Formula	Space group	Functional	Raman shift Δν̃ of the most intense peak [cm^-1]	Percentage contribution of the strongest mode to the total integrated Raman intensity	Absolute Raman efficiency of the dominant peak [×10⁻⁹ per cm per sr]	Total Raman efficiency S_tot [×10⁻⁹ per cm per sr]	Mean ε∞
Cd2GeSiP4	I-4	DFT-r2SCAN	316	21	870	4200	10.20